r²SCAN gives P replacing S (site 1 of 2) in ordered ScSe0.25S0.75 in Cmmm (sublattice concentration 1/12) an a-axis length of 7.501 angstrom, a cell length b of 10.57 angstrom, a c of 3.724 angstrom, an average distance from the dopant site to its 6 nearest neighbors of 2.528 angstrom and a change in cell volume per atom of 0.473 %.
r²SCAN predicts that BaPd3F9 in C2221 has an average volume per atom of 15.9 Å³ per atom.
r2SCAN+rVV10 gives BaIn2Sb2 in P63/mmc a colour parameter L* of 74, a CIELAB a* of 0.00, a CIELAB b* of -6 and a CIELAB chroma C* of 6.
r²SCAN predicts that IO9PrV2 in Pbcm (at T = 300 K) has a median velocity of phonons carrying heat along the worst-conducting direction of 1.7 km s⁻¹ and a τ_median of heat carriers along the axis of smallest κ of 8.6 ps.
HSE06 predicts that C10HgMn2O10 in P-1 has a calculated VBM–CBM gap of 3.78 eV.
r²SCAN gives the (11-20) surface of Ba4O9Ta2 in P-62m an E_surf of 0.73 J/m2.
LDA gives Al2MoNi9 in P4/mmm (remark: doubtful: it includes the strain energy of another functional's geometry) a formation enthalpy of -0.38 eV atom⁻¹.
r2SCAN+rVV10 gives amorphous Hf66Zr34 oxide (remark: a learned potential made the glass; this method failed its lab check; its conductivities tend to be low) a vibrational thermal conductivity at 600 K in the Allen–Feldman model of 1.03 W m-1 K-1.
r2SCAN+rVV10 gives CuLa2RbSe4 in Cmcm an absolute value of the nuclear quadrupole coupling constant of lanthanum of 5.80 MHz, a highest pure quadrupole resonance frequency of lanthanum of 1.24 MHz, a principal EFG component Vzz at the Cu site of -1.81 ×10²¹ V/m², a η of the EFG at Cu of 0.79, an absolute value of the nuclear quadrupole coupling constant of copper of 9.61 MHz and a highest pure quadrupole resonance frequency of copper of 5.28 MHz.
the study of adsorption in HSE06 (starting from r2SCAN's structures) predicts that the (011) surface of Cu7K2S6Zn in Cmm2 has a hydrogen adsorption energy calculated with the HSE06 hybrid functional of -0.42 eV.
r2SCAN+SOC predicts that CoFeS4 in P2/m has a spin-only magnetisation of 0.14 T.
r²SCAN gives Ag2F7Sr2 in C2/m an E_above_hull of 161 meV/atom, an energy of cohesion of 4.14 eV atom⁻¹ and a crystallographic density Dx of 3.83 g/cm³.
Stillinger-Weber (force field) gives HgZn2CdSSe3 in Cm (-1.5% biaxial strain in the (001) plane) a lowest zone-centre optic mode frequency (negative when imaginary) of 59.58 1/cm.
r2SCAN+U gives K6Na2MnW6O24·12H2O in R-3m a shear modulus μ of 12.1 GPa, an elastic modulus (E) of 32.8 GPa, a lateral contraction ratio ν of 0.35, a crystallographic density Dx of 3.77 g/cm³, a bulk modulus (K) of 36.2 GPa and a universal anisotropic index of 0.37.
r²SCAN gives La3BiO6 in R-3 a crystallographic density Dx of 6.61 g/cm³, a signed distance to the hull of all other phases (positive above) of 54 meV/atom and an energy of cohesion of 6.16 eV atom⁻¹.
HSE06 predicts that Mo replacing Ti in O6Pb2TiZr in R3m has a (+2/+1) double donor level above the valence band of 2.16 eV, a (+2/+1) double donor level below the conduction band of 1.75 eV, a (+1/0) donor level above the valence band of 2.53 eV, a (+1/0) donor level below the conduction band of 1.37 eV, a (0/-1) acceptor level above the valence band of 2.70 eV and a (0/-1) acceptor level below the conduction band of 1.20 eV.
r²SCAN predicts that AlInMgO8Zn4 in Pm has a formation enthalpy of -2.12 eV atom⁻¹.
r2SCAN+SOC gives Mg3MnN4 in Pmn21 a μ_orb of Mn (spins ∥ c) of -0.012 Bohr magnetons and an orbital moment μL of Mn for b-axis magnetisation of -0.010 Bohr magnetons.
r2SCAN+SOC gives F4O3P2 in Pcca a bandgap (r2SCAN, SOC included) of 6.61 eV.
HSE06+D3 gives Ca2PbCl6 in P-31m (-0.75% biaxial strain in the (0001) plane) a perpendicular strain ε⊥ along the (0001) normal of 0.744 %.
r²SCAN predicts that LiMo2SbO8 in C2/c has a principal EFG component Vzz at the Li site of -0.048 ×10²¹ V/m², a η of the EFG at Li of 0.64, an absolute value of the nuclear quadrupole coupling constant of lithium of 0.047 MHz, a highest pure quadrupole resonance frequency of lithium of 0.025 MHz, a principal EFG component Vzz at the Mo site of -10.4 ×10²¹ V/m² and a η of the EFG at Mo of 0.54.
r2SCAN+rVV10 with HSE06 band edges gives Si(111) on a BaBr2(101) substrate a valence band step from BaBr2 to Si of 2.53 eV and a conduction band step from BaBr2 to Si of -1.55 eV.
r²SCAN predicts that Cr3Rh in contact with amorphous SiO2 (remark: a learned potential made the glass) has a metal gate effective work function of 4.27 eV, a work function of the separated electrode of 4.22 eV and an unrelaxed work of separation of 1.31 J/m2.
r²SCAN predicts that Ni2Pt8Cu in C2/m has a spontaneous magnetization of 0.28 T and a spin polarisation P(EF) of -22 %.